Simulation summary

## orthorhombic HgZn2S3 (space group Cmc2_1, No. 36)
HSE06+D3 results
cell volume V: 502.1 Å³
number of atoms in the cell: 24

## tetragonal Mg2OS (space group I-42d, No. 122)
PET-MAD-S 1.6 (machine-learned potential) results
unit cell volume: 261.3 Å³
number of atoms in the cell: 16

## Li3CuAgO4 (space group Cm)
AM05 results
cell volume V (18 atoms): 187.8 Å³

## tetragonal KLiZnS2 (space group I-4m2, No. 119)
DFT-r2SCAN results
unit cell volume (10 atoms): 204.8 Å³

## tetragonal germanium(IV) oxide (GeO2) (space group I-42d, No. 122)
SCAN+rVV10 results
unit cell volume (12 atoms): 184.8 Å³
volume per atom: 15.40 Å³

## triclinic WMoRuNi (space group P-1, No. 2)
r2SCAN+rVV10 results
conventional cell volume (Z = 1): 54.77 Å³

## HfTiSi2 (space group Pmn21)
DFT-PBE results
volume of the conventional unit cell: 128.4 Å³
number of formula units Z: 2

## InAlO3 (space group Imma)
SevenNet-l3i5 (machine-learned potential) results
conventional cell volume: 205.8 Å³
number of formula units Z: 4

## orthorhombic WMoRhRu (space group Pmmm, No. 47)
DFT-PBEsol results
volume of the conventional unit cell (Z = 1): 57.56 Å³

## cubic LiCa4B3N6 (space group Im-3m, No. 229)
DFT-r2SCAN results
cell volume V (Z = 2): 355.6 Å³

## hexagonal NiPdSi (space group P-62m, No. 189)
DFT-r2SCAN results
unit cell volume: 111.9 Å³
number of atoms in the cell: 9
volume per atom: 12.43 Å³

## NiCu2 (space group Fmmm)
MACE-MPA-0 (machine-learned potential) results
unit cell volume: 139.3 Å³
number of formula units Z: 4
volume per atom: 11.61 Å³

## trigonal HfMo2Si3C6 (space group P3m1, No. 156)
DFT-r2SCAN results
unit cell volume (Z = 1): 144.0 Å³

## B2O3 (space group Pc)
DFT-r2SCAN results
volume of the conventional unit cell: 240.8 Å³
number of atoms in the cell: 20
volume per atom: 12.04 Å³

## tetragonal Au2Ag3Pd3 (space group P4mm, No. 99)
EAM (force field) results
volume of the unit cell: 128.3 Å³
number of atoms in the cell: 8

## orthorhombic ordered In0.5Al0.5N (space group Pmc2_1, No. 26)
DFT-PBEsol results
cell volume (8 atoms): 102.1 Å³

## tetragonal NaPbSCl (space group P4/mmm, No. 123)
DFT-r2SCAN results
unit cell volume (Z = 1): 101.9 Å³

## α-plumbous fluoride
PET-MAD-S 1.6 (machine-learned potential) results
volume of the unit cell: 193.0 Å³
number of formula units Z: 4
volume per atom: 16.09 Å³

## orthorhombic ZrCuAl (space group Imma, No. 74)
DFT-r2SCAN results
conventional cell volume (Z = 4): 194.8 Å³

## triclinic BeAg2SnTe3Se (space group P1, No. 1)
MACE-MPA-0 (machine-learned potential) results
conventional cell volume (Z = 1): 234.9 Å³

## tetragonal tantalum(IV) oxide (TaO2) (space group I4_1/amd, No. 141)
DFT-r2SCAN results
volume of the conventional unit cell: 140.9 Å³
number of atoms in the cell: 12
volume per atom: 11.74 Å³

## trigonal Pb2Si4C3Ge3 (space group P3m1, No. 156)
rev-vdW-DF2 results
unit-cell volume (Z = 1): 218.1 Å³

## SrCa3Po4 (space group Pm-3m)
vdW-DF-C09 results
volume of the unit cell (8 atoms): 280.1 Å³

## NbW2 (space group Fmmm)
DFT-PBE results
unit cell volume (12 atoms): 200.1 Å³